Computed values

According to DFT (r2SCAN), orthorhombic Sr4PdPt3 (space group Pmm2, No. 25) (remark: metallic, and in good metals electrons carry most of the heat) has a B/G of 2.11, a vl of 3.22 km s⁻¹, a transverse sound velocity of 1.74 km s⁻¹, a Debye-averaged speed of sound of 1.94 km s⁻¹, a Debye temperature (ΘD) of 193 K and a κL,min of 0.42 W m⁻¹ K⁻¹.